DFT results

Ga2IrO6(010) (space group No. 58), film 10.3 angstroms in thickness; r²SCAN+D3(BJ); electron work function: 6.86 eV
Ba2Ir2InSn3 (space group Cm); r²SCAN; stiffness matrix element C44: 56.6 GPa; stiffness matrix element C55: 26.5 GPa; stiffness matrix element C66: 20.9 GPa; stiffness matrix element C15: -0.2 GPa; stiffness matrix element C25: 1.7 GPa; stiffness matrix element C35: 0.3 GPa
In3Pd2RhMg3 (space group No. 189); r²SCAN; n(In 5p) per atom summed over filled states: 2.5; occupied In 5p band centre relative to EF: -3.05 eV
RbH3P2O6 (space group No. 2), T/K = 300; r²SCAN; κL along a: 1.1 W/(m·K); κ_lat (b axis): 1.3 W/(m·K); c-axis lattice thermal conductivity: 0.74 W/(m·K)
Ba3P2O8(0001)/aluminum nitride (11-20) interface; r²SCAN+rVV10; ideal work of separation (W_sep): 0.66 J/m2; smallest cross-interface atomic separation: 1.91 Å; interface dipole potential step ΔV: -3.34 eV
CrGa2Cu3O6 (space group No. 193); r²SCAN+U; ρ_calc: 6.04 g cm⁻³; decomposition energy (negative if stable): 2 meV/atom
GaAg2CaF8 (space group No. 10); r²SCAN + SOC; μ₀M_spin: 0.07 T
AlLuY2O (space group No. 123), external pressure of 15 GPa; r²SCAN; softest optical mode frequency at q = 0 (negative if unstable): 134.6 cm-1
InCuRbF6 (space group No. 162); SevenNet-0 (machine-learned potential); Hill shear modulus: 7.19 GPa; aggregate Young's modulus Y (VRH): 19.51 GPa; ω_max(Γ) of the simulation cell: 399.0 cm-1; relative energy E_rel (reference: P312 ordering): 77.59 meV/atom; VRH Poisson's ratio: 0.356; isotropic aggregate VP: 2.954 km s⁻¹
GaNi4Zr2Sb (space group No. 164); r²SCAN (remark: metallic, and in good metals electrons carry most of the heat); bulk/shear modulus ratio: 2.19; speed of longitudinal sound waves: 5.58 km s⁻¹; shear sound velocity: 2.97 km s⁻¹; average sound speed v_avg: 3.32 km s⁻¹; TD: 400 K; minimum lattice thermal conductivity: 1.0 W/(m·K)
K2Hf2O5 (space group Pnna); r²SCAN; bulk/shear modulus ratio: 2.02; speed of longitudinal sound waves: 5.01 km s⁻¹; shear sound velocity: 2.74 km s⁻¹; average sound speed v_avg: 3.05 km s⁻¹; TD: 368 K; minimum lattice thermal conductivity: 0.96 W/(m·K)
maricite-type VMgAgO4, electron carriers; HSE06 + SOC; maximum S²σ/τ at 300 K for abs(S) ≥ 100 μV/K: 4.1 ×10¹⁰ W/(m K² s)
TiHf2N2 (space group No. 12); r²SCAN; net magnetization: 0.00 μB/atom
amorphous Hf0.2Sn0.8O2/gallium nitride insulator-semiconductor interface; r²SCAN with hybrid band edges (remark: a learned potential made the glass; this method failed a lab check: barrier for electrons); conduction band offset (barrier for electrons): -0.721 eV
zinc-blende InP (space group F-43m), S on P's site; HSE06 (remark: shallow levels aren't counted); only stable charge state: 1 e
AgNi5 (space group No. 123); optB88-vdW; density of states N(E) averaged over approximately EF ± 0.2 eV: 1.504 states/eV per atom; spin polarisation of the electronic states near the Fermi level: -76.20 %; maximum site-projected spin moment: 0.639 Bohr magnetons
Eu(CH3ON)2(HCO2)3 (space group No. 5); r²SCAN shifted to the HSE06 gap; refractive index extrapolated to infinite wavelength: 1.59; ε∞: 2.53; optical constant n at 589 nm: 1.62; long-wavelength birefringence: 0.018; double refraction for 589 nm light: 0.022; Abbe coefficient: 20
MnNa2TeO6 (space group No. 146); r²SCAN+U; volume per atom: 12.0 Å3/atom
AgAsTeO6 (space group No. 163), arsenic on the tellurium site (AsTe); r²SCAN with HSE06 band edges (remark: further charges may be stable); zero-phonon line for electron capture in charge state 0: 1.44 eV; relaxation energy for electron capture in charge state 0: 0.28 eV; average phonon energy for electron capture in charge state 0: 57 meV; lower limit of the Huang-Rhys parameter for electron capture at q = 0: 4.9; classical barrier for nonradiative electron capture in the 0 charge state: 1.21 eV; emission maximum assuming radiative electron capture by a center of charge 0: 1.16 eV
YPr2Rb3Se6 (space group No. 12); r²SCAN+rVV10 shifted to the HSE06 gap (remark: 4f levels left out); threshold energy for direct absorption of 1 per micrometer: 3.27 eV; calculated offset of the absorption onset above the band gap: 0.58 eV; threshold energy for direct absorption of 10 per micrometer: 3.39 eV; optical absorption coefficient for vertical transitions at a wavelength of 589 nm: 0.00 per μm; photovoltaic efficiency limit of a 0.5 μm film from direct optical transitions: 2.1 %
Zr2N2S (space group P-3m1), at 600 K; r²SCAN; 50% thermal conductivity accumulation frequency: 116 cm-1; 90% thermal conductivity accumulation frequency: 253 cm-1
C10H8CoN8O2 (space group No. 2); r²SCAN+rVV10; n(N 2p) per atom summed over filled states: 3.2; centroid of the occupied N 2p PDOS (E_VBM = 0): -4.83 eV; n(H 1s) per atom summed over filled states: 0.6; centroid of the occupied H 1s PDOS (E_VBM = 0): -6.21 eV
PdMgSm(11-20) (space group No. 189), outermost layer a half layer of Mg, subsurface 2 Sm; r²SCAN; electron work function: 2.84 eV
Ga4AsBi3 (space group No. 215), neutral bismuth on the arsenic site (BiAs), 32-atom supercell; GGA-PBEsol; density of states N(E) averaged over approximately EF ± 0.4 eV: 0.095 states/eV per atom